Within r²SCAN+rVV10, aluminum monosulfide in R3m is found to have a Fröhlich coupling α of the electrons of 0.55, a binding of the electrons' large polaron of 30.3 meV, a static permittivity behind the polarons of 7.2 and a mean energy of the longitudinal polar phonons of 55 meV.
HfSeS in P2_1/m was studied in DFT-r2SCAN, where its Fröhlich coupling α of the electrons equals 1.92, its binding of the electrons' large polaron equals 55.1 meV, its Fröhlich coupling α of the holes equals 1.29, its binding of the holes' large polaron equals 36.2 meV, its mean energy of the longitudinal polar phonons equals 28 meV and its electronic permittivity behind the polarons equals 7.78.
Li2Cd2AsI3 in P-4m2 was studied in r²SCAN+rVV10, where its Fröhlich coupling α of the electrons equals 0.97, its binding of the electrons' large polaron equals 21.2 meV, its mean energy of the longitudinal polar phonons equals 21 meV and its static permittivity behind the polarons equals 7.4.
Y2Se2S in Immm was studied in r²SCAN+rVV10, where its Fröhlich coupling α of the electrons equals 1.31, its binding of the electrons' large polaron equals 45.2 meV, its Fröhlich coupling α of the holes equals 1.34, its binding of the holes' large polaron equals 46.4 meV, its mean energy of the longitudinal polar phonons equals 34 meV and its static permittivity behind the polarons equals 14.8.
Within DFT-r2SCAN, HfS3 in P21/m is found to have a Fröhlich coupling α of the electrons of 0.81, a binding of the electrons' large polaron of 27.4 meV, a mean energy of the longitudinal polar phonons of 34 meV, an electronic permittivity behind the polarons of 6.44 and a static permittivity behind the polarons of 9.6.
ZnCa2P2 in Cmc2_1 was studied in DFT-r2SCAN, where its Fröhlich coupling α of the electrons equals 0.74, its binding of the electrons' large polaron equals 28.7 meV, its Fröhlich coupling α of the holes equals 0.79, its binding of the holes' large polaron equals 30.7 meV and its mean energy of the longitudinal polar phonons equals 39 meV.